Calculations on the (1 0 -1) facet of monoclinic WTi3 [P2_1/m] with r²SCAN yield a surface energy per unit area of 1.89 J/m^2.
With r²SCAN, we obtain for the (2 1 0) facet of beta-NaFeO2-type MgSiN2 a surface energy per unit area of 2.25 J/m^2.
Calculations on the (1 1 0) facet of monoclinic BiLaSe3 [P2_1/m] with r2SCAN+D4 (remark: perhaps lowered by a distortion) yield a surface energy per unit area of 0.42 J/m^2.
With r²SCAN, we obtain for the (110) surface of NiGa4Al5 [P4/mmm] (no spin) a surface energy per unit area of 0.87 J/m^2.
Calculations on the (1 1 0) facet of MnP-type ZrTe (8.3 Å slab) with r²SCAN yield a surface energy per unit area of 1.15 J/m^2.
Calculations on the (11-20) facet of hexagonal Rh6SrSi4 [P-6m2] with r²SCAN yield a surface energy per unit area of 2.03 J/m^2.
Calculations on the (1 1 0) facet of cubic ZnAuLaCa [F-43m] (10.3 Å slab) with GGA-PBEsol yield a surface energy per unit area of 0.83 J/m^2.
Calculations on the (1 0 1) facet of tetragonal ZnMo2Ti3 [P4/mmm] (9.0 Å slab) with r²SCAN yield a surface energy per unit area of 2.37 J/m^2.